## rhombohedral La6 O12 Te1 [R-3]
HSE06 results
ε<sub>∞</sub>: 3.83
index of refraction: 1.96
Δn: 0.017
below-bandgap Fresnel reflectance: 0.105
clamped-ion polarisability: 35.6 Å³ per formula unit